Simulation summary

[r2SCAN+rVV10] NaAgIn2Se4 in R3m, (10-14) surface: surface energy = 0.46 J/m²
[r²SCAN] L21 Fe2TiGa (311) surface: surface energy = 1.84 J/m²